According to DFT (r2SCAN), AcInTeO6 in P-31c has a cell volume (18 atoms) of 271.8 Å³ and a volume per atom of 15.10 Å³. At the PET-OMat-S (machine-learned potential) level, Os3Ga in P63/mmc shows a unit cell volume of 116.0 Å³, a number of formula units Z of 2 and a volume per atom of 14.50 Å³. According to DFT-PBE, O$_{6}$Pb$_{2}$SnTi in P4/mmm has a unit cell volume of 132.3 Å³, a number of atoms in the cell of 10 and a volume per atom of 13.23 Å³. At the BEEF-vdW level, tantalum(IV) sulfide (TaS$_{2}$) in R$\bar{3}$m shows a cell volume (hexagonal axes) of 191.8 Å³ and a number of formula units Z of 3. According to PET-OMAD-S (machine-learned potential), AuCu$_{3}$Sn$_{4}$ in P$\bar{6}$m2 has a unit cell volume of 308.1 Å³, a number of atoms in the cell of 16 and a volume per atom of 19.26 Å³. According to optB88-vdW, MoSnTe$_{4}$ in P2/m has a volume of the conventional unit cell of 185.6 Å³, a number of atoms in the cell of 6 and a volume per atom of 30.93 Å³. At the hybrid DFT (HSE06) level, Bi$_{2}$CdIn$_{2}$Mg$_{3}$ in Fmmm shows a volume of the unit cell (32 atoms) of 813.2 Å³ and a volume per atom of 25.41 Å³. According to PET-OMAD-S (machine-learned potential), Cu$_{4}$Pd$_{4}$Pt in I4/mmm has a conventional cell volume of 239.4 Å³ and a number of atoms in the cell of 18.